Nb3C2 [P4/mbm] was studied in PBEsol+DMFT, where its linear specific heat coefficient γ equals 5.755 mJ/(mol K²).

V2Fe3Al [P4/mmm] was studied in PBEsol+DMFT, where its linear specific heat coefficient γ equals 34.740 mJ/(mol K²).

Within r2SCAN meta-GGA, WMoCo [Fddd] is found to have an energy above hull (E_hull) of 119 meV/atom, an atomisation energy per atom of 5.99 eV/atom, a DOS(EF) of 0.68 per eV per atom, an unenhanced Sommerfeld coefficient γ of 4.77 mJ/(mol K²), a crystallographic density Dx of 13.49 g/cc and a formation energy per atom including spin-orbit coupling of 0.120 eV/atom.

Within GGA-PBEsol, Nb6PdPt [Pm-3] is found to have an average linear thermal expansion coefficient at 300 K of 6.486 ×10⁻⁶ K⁻¹, a Grüneisen constant γ at 300 K of 1.725, an isobaric heat capacity at 300 K of 198.40 J/(mol K) and a S(298.15 K) of 285.04 J/(mol K).

NbIrGa5 [P4/mmm] was studied in PBEsol+DMFT, where its linear specific heat coefficient γ equals 8.134 mJ/(mol K²).

Within r2SCAN+rVV10, Ag2(NH3)4SO4 [P-42_1c] is found to have a vibrational entropy at 50 K of 53 J/(mol K), a vibrational entropy at 100 K of 120 J/(mol K), a vibrational entropy at 200 K of 235 J/(mol K), a vibrational entropy at 298 K of 327 J/(mol K), a vibrational entropy at 600 K of 550 J/(mol K) and a vibrational entropy at 1000 K of 757 J/(mol K).

Ti6Mn9Ga2Si [P-3m1] (double counting: fixed, bands: pbesol, kelvin: 600) was studied in PBEsol+DMFT at 600 K with a fixed double counting, where its magnetic-ion contribution to the states at the poorer edge of the DMFT gap (0 if there is no gap or a wide band sets it) equals 0.00 % and its electronic heat capacity coefficient by DMFT equals 104 mJ/(mol K²).

PtNiAl2 [I-4m2] was studied in PBEsol+DMFT, where its linear specific heat coefficient γ equals 2.448 mJ/(mol K²).

SrAuGe [Pmmm] was studied in r2SCAN meta-GGA, where its energy above hull (E_hull) equals 30 meV/atom, its atomisation energy per atom equals 3.75 eV/atom, its DOS(EF) equals 0.45 per eV per atom, its unenhanced Sommerfeld coefficient γ equals 3.18 mJ/(mol K²), its crystallographic density Dx equals 7.83 g/cc and its formation energy per atom including spin-orbit coupling equals -0.733 eV/atom.

Within PBEsol+DMFT, Mn2Ir3Zn [P4/mmm] (remark: not the ground state) is found to have a linear specific heat coefficient γ of 32.646 mJ/(mol K²).

CeTaN2S [P4mm] was studied in r2SCAN meta-GGA, where its energy above hull (E_hull) equals 77 meV/atom, its atomisation energy per atom equals 6.57 eV/atom, its DOS(EF) equals 0.41 per eV per atom, its unenhanced Sommerfeld coefficient γ equals 4.85 mJ/(mol K²), its crystallographic density Dx equals 7.16 g/cc and its formation energy per atom including spin-orbit coupling equals -1.678 eV/atom.

Ti3AlC2 MAX phase was studied in PBEsol+DMFT at 600 K with a fixed double counting, paramagnetic, where its charge gap of the paramagnetic DMFT solution equals 0.0 eV, its DMFT mass enhancement 1/Z equals 1.11, its linear specific-heat coefficient γ (DMFT, per f.u.) equals 4.6 mJ/(mol K²), its maximum root-mean-square z component of the instantaneous local moment in DMFT equals 1.53 μB and its largest screened local moment along one axis from paramagnetic DMFT equals 0.07 μB. Experimentally, it has a band gap of 0 eV (MAX phase, a metal, no gap) and a Sommerfeld coefficient of 4.5 mJ/(mol K²) (MAX phase, low-temperature heat capacity).

Within r2SCAN+rVV10, CsK2ZrBr8 [P2/m] is found to have an energy above hull (E_hull) of 118 meV/atom, an atomisation energy per atom of 3.33 eV/atom, a DOS(EF) of 0.05 per eV per atom, an unenhanced Sommerfeld coefficient γ of 1.4 mJ/(mol K²) and a crystallographic density Dx of 3.39 g/cc.

Within r2SCAN meta-GGA, PuMgRuRh [F-43m] is found to have an energy above hull (E_hull) of 49 meV/atom, an atomisation energy per atom of 4.54 eV/atom, a DOS(EF) of 1.29 per eV per atom, an unenhanced Sommerfeld coefficient γ of 12.16 mJ/(mol K²), a crystallographic density Dx of 11.39 g/cc and a formation energy per atom including spin-orbit coupling of -0.413 eV/atom.

Within r2SCAN, harmonic, at constant volume, Sc2C [P-3m1] is found to have a harmonic vibrational heat capacity at 298 K calculated with r2SCAN of 62.1 J/(mol K).

SrIr2As2 [I4/mmm] was studied in GGA-PBEsol, where its lowest zone-center optical phonon frequency (negative if imaginary) equals 90.07 cm-1, its average linear thermal expansion coefficient at 300 K equals 9.299 ×10⁻⁶ K⁻¹, its Grüneisen constant γ at 300 K equals 1.293, its isobaric heat capacity at 300 K equals 121.85 J/(mol K) and its S(298.15 K) equals 201.65 J/(mol K).

Sc2RuCu [Fm-3m] was studied in r2SCAN meta-GGA, where its energy above hull (E_hull) equals 15 meV/atom, its atomisation energy per atom equals 5.04 eV/atom, its DOS(EF) equals 0.56 per eV per atom, its unenhanced Sommerfeld coefficient γ equals 5.24 mJ/(mol K²) and its crystallographic density Dx equals 6.39 g/cc.

ordered GaP0.25As0.75 [I-42m] was studied in PET-OMAD-S (machine-learned potential), where its lowest zone-center optical phonon frequency (negative if imaginary) equals 72.23 cm-1, its average linear thermal expansion coefficient at 300 K equals 5.768 ×10⁻⁶ K⁻¹, its Grüneisen constant γ at 300 K equals 0.670, its isobaric heat capacity at 300 K equals 46.18 J/(mol K) and its S(298.15 K) equals 64.62 J/(mol K).

Ca2PtSn [P2_1/m] was studied in r2SCAN meta-GGA, where its energy above hull (E_hull) equals 112 meV/atom, its atomisation energy per atom equals 4.09 eV/atom, its DOS(EF) equals 0.36 per eV per atom, its unenhanced Sommerfeld coefficient γ equals 3.36 mJ/(mol K²), its crystallographic density Dx equals 5.99 g/cc and its formation energy per atom including spin-orbit coupling equals -0.791 eV/atom.

ScHf2Co4Ge4 [Immm] was studied in r2SCAN meta-GGA, where its energy above hull (E_hull) equals 0.0 meV/atom, its atomisation energy per atom equals 5.22 eV/atom, its DOS(EF) equals 0.58 per eV per atom, its unenhanced Sommerfeld coefficient γ equals 15.0 mJ/(mol K²), its crystallographic density Dx equals 9.49 g/cc and its formation energy per atom including spin-orbit coupling equals -0.566 eV/atom.

Within r2SCAN meta-GGA, BaBePuN3 [P2_1/m] is found to have an energy above hull (E_hull) of 35 meV/atom, an atomisation energy per atom of 5.05 eV/atom, a DOS(EF) of 0.15 per eV per atom, an unenhanced Sommerfeld coefficient γ of 2.16 mJ/(mol K²), a crystallographic density Dx of 7.77 g/cc and a formation energy per atom including spin-orbit coupling of -1.191 eV/atom.

CaCo3Rh3As4 [P-6m2] was studied in r2SCAN meta-GGA, where its energy above hull (E_hull) equals 41 meV/atom, its atomisation energy per atom equals 4.52 eV/atom, its DOS(EF) equals 0.41 per eV per atom, its unenhanced Sommerfeld coefficient γ equals 10.7 mJ/(mol K²) and its crystallographic density Dx equals 8.55 g/cc.

Tm5Tl3 [P6_3/mcm] was studied in r2SCAN meta-GGA (remark: 4f levels left out), where its energy above hull (E_hull) equals 2 meV/atom, its DOS(EF) equals 1.00 per eV per atom, its unenhanced Sommerfeld coefficient γ equals 18.80 mJ/(mol K²), its crystallographic density Dx equals 11 g/cc and its formation energy per atom including spin-orbit coupling equals -0.470 eV/atom.

Within a learned potential, harmonic, on a structure that the potential relaxed and DFT didn't, AgCuHgSnS4 [I-4] is found to have a first phononic band gap edge ratio from a machine-learned interatomic potential (upper/lower, 1 when there is no gap) of 1.59, a ZPE (MLIP) of 33.5 meV/atom and a vibrational entropy at 298 K from a machine-learning potential of 296.8 J/(mol K).

Ca2CuZn2As3 [P6_3/mmc] was studied in r2SCAN meta-GGA, where its constant-volume heat capacity at 50 K equals 61.6 J/(mol K), its constant-volume heat capacity at 100 K equals 134.4 J/(mol K), its constant-volume heat capacity at 200 K equals 179.2 J/(mol K), its constant-volume heat capacity at 298 K equals 189.6 J/(mol K), its constant-volume heat capacity at 600 K equals 196.8 J/(mol K) and its constant-volume heat capacity at 1000 K equals 198.4 J/(mol K).

Within GGA-PBEsol, α-quartz SiO2 [P3221] (at 3 GPa) is found to have a S(298.15 K) of 42.06 J/(mol K). In experiments on SiO2 (quartz, P3121) at ambient pressure, the standard entropy is 41.4 J/(mol K) (298 K, calorimetry).

LaMgNiZn2 [Imm2] was studied in r2SCAN meta-GGA, where its energy above hull (E_hull) equals 67 meV/atom, its atomisation energy per atom equals 2.91 eV/atom, its DOS(EF) equals 0.62 per eV per atom, its unenhanced Sommerfeld coefficient γ equals 7.35 mJ/(mol K²) and its crystallographic density Dx equals 6.02 g/cc.

YPdPtSi2 [P4/nmm] was studied in r2SCAN meta-GGA, where its energy above hull (E_hull) equals 0.0 meV/atom, its atomisation energy per atom equals 5.73 eV/atom, its DOS(EF) equals 0.42 per eV per atom, its unenhanced Sommerfeld coefficient γ equals 4.90 mJ/(mol K²), its crystallographic density Dx equals 8.65 g/cc and its formation energy per atom including spin-orbit coupling equals -1.085 eV/atom.

Within r2SCAN meta-GGA, Co14IrPt [P4/mmm] is found to have an energy above hull (E_hull) of 25 meV/atom, an atomisation energy per atom of 4.94 eV/atom, a DOS(EF) of 0.75 per eV per atom, an unenhanced Sommerfeld coefficient γ of 28.2 mJ/(mol K²), a crystallographic density Dx of 10.96 g/cc and a formation energy per atom including spin-orbit coupling of -0.004 eV/atom.

Within r2SCAN meta-GGA, LaIr3P [I4mm] is found to have an energy above hull (E_hull) of 33 meV/atom, an atomisation energy per atom of 6.58 eV/atom, a DOS(EF) of 0.50 per eV per atom, an unenhanced Sommerfeld coefficient γ of 5.85 mJ/(mol K²), a crystallographic density Dx of 14.21 g/cc and a formation energy per atom including spin-orbit coupling of -0.824 eV/atom.

Ti3Au2Al3 [Pmmm] was studied in r2SCAN meta-GGA, where its energy above hull (E_hull) equals 12 meV/atom, its atomisation energy per atom equals 4.48 eV/atom, its DOS(EF) equals 0.39 per eV per atom, its unenhanced Sommerfeld coefficient γ equals 7.36 mJ/(mol K²), its crystallographic density Dx equals 7.99 g/cc and its formation energy per atom including spin-orbit coupling equals -0.545 eV/atom.

C15 ZrCr2 [Fd-3m] was studied in PBEsol+DMFT, where its linear specific heat coefficient γ equals 4.980 mJ/(mol K²).